Simulation summary

1. CdGa$_{4}$Sb$_{4}$Se (R3m, rhombohedral), $\mathrm{In_{Cd}}$ center, under the most favorable growth conditions for the defect: r2SCAN+rVV10 with HSE06 band edges formation energy with Fermi level in mid gap 0.38 eV
2. hcp Cd (P6$_{3}$/mmc, hexagonal), -1.5% [11$\bar{2}$0] uniaxial strain: DFT-r2SCAN lowest optical phonon at the zone centre (negative if imaginary) 32.18 cm⁻¹
3. ZrIr2Cu (P4/mmm): DFT-HSE06 lowest optical phonon at the zone centre (negative if imaginary) 111.0 cm⁻¹
4. GaO$_{6}$Sm$_{3}$ (Cmc2$_{1}$, orthorhombic), temperature: 600 K: DFT-r2SCAN median free path (heat carriers) 29 nm, median speed (heat carriers) 2.7 km/s, median lifetime (heat carriers) 8.4 ps